DFT results

Within MACE-MPA-0 (machine-learned potential), HfZr7S4 (Cmc2_1) (distant dopant pair) is found to have a pair interaction energy E_int (negative values indicate attraction) of -0.005 eV.

ReGe5N6O3 (P1) (middle pair) was studied in PBE0 (remark: doubtful: it includes the strain energy of another functional's geometry), where its pair interaction energy E_int (negative values indicate attraction) equals -0.243 eV.

Within r2SCAN+rVV10, In7FeSe8 (Pm) (middle pair) (remark: doubtful: it includes the strain energy of another functional's geometry) is found to have a pair interaction energy E_int (negative values indicate attraction) of 0.013 eV.

Na2Tl6TeBr7 (Cm) (mid pair) was studied in DFT-HSE06 (remark: doubtful: it includes the strain energy of another functional's geometry), where its pair interaction energy E_int (negative values indicate attraction) equals -1.097 eV.